DFT results

compound; space group; functional; result
Pd6Au4MgAl; Amm2; PET-OMat-S (machine-learned potential); cell volume (Z = 2) 387.5 Å³
Ba2PdO2Cl2; I4/mmm; r²SCAN+rVV10; "conventional cell volume 284.9 Å³; number of formula units Z 2"
BaAl2O4; C2; MACE-MPA-0 (machine-learned potential); "unit cell volume 433.5 Å³; number of formula units Z 4"
ZnPtS2; P-3m1; r²SCAN+rVV10; conventional cell volume (8 atoms) 154.1 Å³
Pd2Cu13; P-1; GFN1-xTB (tight binding); "unit cell volume (15 atoms) 209.2 Å³; volume per atom 13.94 Å³"
Ba3Sb2P4; P2_1; DFT-r2SCAN; "conventional cell volume 556.0 Å³; number of formula units Z 2; volume per atom 30.89 Å³"
orthopyroxene ZnSiO3; -; r²SCANh; "unit cell volume 880.8 Å³; number of formula units Z 16"
bcc Nb; -; AM05; "volume of the conventional unit cell 34.94 Å³; number of atoms in the cell 2"
Sc4PN2; Cmcm; DFT-r2SCAN; volume of the conventional unit cell (28 atoms) 406.8 Å³
Na3TaO4; I-43m; DFT-HSE06; "unit-cell volume 780.8 Å³; number of atoms in the cell 64; volume per atom 12.20 Å³"
MnAl; Pm-3m; vdW-DF-cx; "unit-cell volume (Z = 1) 24.88 Å³; volume per atom 12.44 Å³"
Hf4TiSnSiGeO16; Pmmm; MACE-MPA-0 (machine-learned potential); "unit cell volume 274.6 Å³; number of atoms in the cell 24"
ordered Hf0.8Zr0.2Co; P4/mmm; DFT-r2SCAN; unit cell volume (10 atoms) 159.4 Å³
La6SbPO6; Cm; DFT-HSE06; "conventional cell volume 597.0 Å³; number of atoms in the cell 28"
Y2S2Se; Immm; PET-OMat-S (machine-learned potential); "volume of the conventional unit cell (10 atoms) 278.3 Å³; volume per atom 27.83 Å³"
WCr10; C2/m; DFT-PBEsol; "volume of the conventional unit cell 255.5 Å³; number of atoms in the cell 22"
LaCeIr2Ga6; Amm2; DFT-r2SCAN; "conventional cell volume 388.9 Å³; number of formula units Z 2"
In2GaB3Al2P8; Pm; DFT-PBEsol; "cell volume (16 atoms) 283.7 Å³; volume per atom 17.73 Å³"
Cu3Ni; R-3m; PET-OMat-S (machine-learned potential); "unit cell volume (hexagonal axes) 138.3 Å³; number of formula units Z 3"
InGa3Sb2As2; Pm; DFT-PBEsol; "volume of the unit cell 215.0 Å³; number of formula units Z 1; volume per atom 26.88 Å³"
TaCu2; I4/mmm; DFT-r2SCAN; unit cell volume (Z = 2) 82.11 Å³
Ag3AsS3; R3c; DFT-r2SCAN; conventional cell volume (hexagonal axes, Z = 6) 910.3 Å³
MnGaGe; P4/nmm; GAM; "unit cell volume 98.54 Å³; number of formula units Z 2"
FeB-type ZrGe; -; DFT-r2SCAN; "unit cell volume 150.5 Å³; number of formula units Z 4"